Calculations on trigonal ZnTiN$_{2}$ (zinc titanium nitride) (P3m1, no. 156) with DFT (r2SCAN) (remark: signs depend on the cell's orientation) yield an ions' part of the Pockels coefficient (r51) of 29.1 pm/V, an ions' part of the Pockels coefficient (r22) of -0.61 pm/V, an ions' part of the Pockels coefficient (r13) of -0.50 pm/V and an ions' part of the Pockels coefficient (r33) of 1.83 pm/V. With DFT (r2SCAN), we obtain for orthorhombic HoPt$_{2}$Si (Pnma, no. 62) a field gradient Vzz (Si) of 1.70 ×10²¹ V/m². Calculations on tetragonal Mn$_{2}$VAl (P4/mmm, no. 123) with DFT (r2SCAN) yield a unscreened plasma energy of free electrons of 3.95 eV, a least unscreened plasma energy over polarisations of 3.75 eV, a lowest plasmon of 17.23 eV, a sunlight absorbed by an opaque piece of 47 %, a daylight through a 10 nm film of 23 % and a width of hyperbolic range of 0.00 eV. With hybrid DFT (HSE06), we obtain for a neutral La-on-Ga antisite (4-fold site) in La2Au4Ga3Si (P-4m2) (30-atom cell) a density of states within about 0.4 eV of the Fermi level of 0.374 states/eV per atom. With DFT (r2SCAN), we obtain for tetragonal BaSr$_{3}$S$_{4}$(110) surface (P4/mmm, no. 123) (thickness t = 12.2 Å) a surface electron affinity of 1.8 eV. With DFT (r2SCAN), we obtain for rhombohedral TaV$_{2}$Mo$_{2}$ (R-3m, no. 166) an absorption of a small sphere in water (400 to 700 nm) of 11 μm²/μm³ and an absorption of a small sphere in water (700 to 1350 nm) of 3.5 μm²/μm³. Calculations on tetragonal V$_{2}$WZn (P4/mmm, no. 123) with DFT (r2SCAN) yield a shear modulus of 102 GPa, a Young's modulus of 255 GPa, a Poisson ratio of 0.25, a density of 10.2 g/cm³, a hydrostatic bulk modulus of 164 GPa and a universal anisotropy index of 0.22. Calculations on 151Eu Mössbauer spectroscopy of monoclinic Eu$_{2}$RhH$_{7}$ (C2/c, no. 15) with DFT (r2SCAN) yield a mean isomer shift against EuF3 of -10.8 mm/s. Calculations on rhombohedral MgZn$_{4}$Se$_{2}$Te$_{3}$ (R3m, no. 160) with DFT-LDA yield a calculated band gap of 0.6 eV. Calculations on rhombohedral Th$_{2}$ReTe (R-3m, no. 166) with r²SCAN+rVV10 yield a volume of 29 Å³/atom. Calculations on hexagonal Mg$_{2}$Fe$_{3}$Ge (P6$_{3}$/mmc, no. 194) with DFT (r2SCAN) yield a net magnetic moment of 0.0 μB/atom. With r²SCAN+rVV10, we obtain for monoclinic Sn$_{3}$Se$_{2}$S$_{2}$ (C2/m, no. 12) an elastic constant (C44) of 10.7 GPa, an elastic constant (C55) of 12.0 GPa, an elastic constant (C66) of 32.7 GPa, an elastic constant (C15) of 4.3 GPa, an elastic constant (C25) of 5.3 GPa and an elastic constant (C35) of 7.2 GPa.